Simulation summary

1. SrTaRh₂ (space group P4/mmm): DFT (r2SCAN) energy above the ground-state hull 97 meV atom⁻¹, cohesive energy (E_coh) 5.54 eV per atom, density of states at the Fermi energy 0.82 per eV per atom, band-structure Sommerfeld coefficient γ_band 7.68 mJ/(mol K²), ρ_calc 10.1 g cm⁻³, E_form (SOC) -0.388 eV per atom
2. CrFeCo₄ (space group P1̄): PBEsol+DMFT Sommerfeld coefficient 27.624 mJ/(mol K²)